Vac_{O} in CaH2P2O7 [No. 15] (8f site at (0.09, 0.24, 0.6)) was studied in r²SCAN with HSE06 band edges (remark: further charges may be stable), where its (2+/0) CTL above the VBM equals 2.95 eV and its (2+/0) CTL below the CBM equals 4.75 eV.
Within r²SCAN+rVV10 with HSE06 band edges, Cl_{Se} in BiSe2 [No. 12] (4i site at (0.31, 0, 0.38)) is found to have a (+/0) CTL above the VBM of 0.79 eV and a (+/0) CTL below the CBM of 0.00 eV.
Within DD-RSH-CAM, Al on Ti's site in TiSn3O8 [Immm] (remark: further charges may be stable) is found to have a (+/0) CTL above the VBM of 1.05 eV, a (+/0) CTL below the CBM of 3.87 eV, a (0/-) CTL above the VBM of 1.63 eV and a (0/-) CTL below the CBM of 3.28 eV.
H_{i} in CdSbS2Cl [No. 62] was studied in r²SCAN with HSE06 band edges, where its (+/-) CTL above the VBM equals 1.76 eV and its (+/-) CTL below the CBM equals 0.65 eV.
F_{Se} in La3AgSiSe7 [No. 173] (Wyckoff position 2b at (1/3, 2/3, 0.24)) was studied in HSE06, where its (+/-) CTL above the VBM equals 1.97 eV and its (+/-) CTL below the CBM equals 0.39 eV.
Within HSE06, Cl on O's site in ZnSeO3 [Pnma] (site 8d at 0.19 0.08 0.37) is found to have a (+/0) CTL above the VBM of 3.11 eV, a (+/0) CTL below the CBM of 2.07 eV, a (0/-) CTL above the VBM of 3.86 eV and a (0/-) CTL below the CBM of 1.32 eV.
Within HSE06, Mg on Si's site next to Ti on Si's site in 4H-SiC [P63mc] is found to have a (+/0) CTL above the VBM of 0.17 eV, a (+/0) CTL below the CBM of 2.97 eV, a (0/-) CTL above the VBM of 0.63 eV, a (0/-) CTL below the CBM of 2.51 eV, a (-/2-) CTL above the VBM of 1.10 eV and a (-/2-) CTL below the CBM of 2.04 eV.
Ge_{Si} in melt-quenched amorphous SiO2 (site-averaged) was studied in r²SCAN (remark: the same calculation in HSE06 failed its lab check; a learned potential made the glass), where its (0/-) CTL above the VBM equals 5.73 eV, its (-/2-) CTL above the VBM equals 5.53 eV and its (0/2-) CTL above the VBM equals 5.63 eV.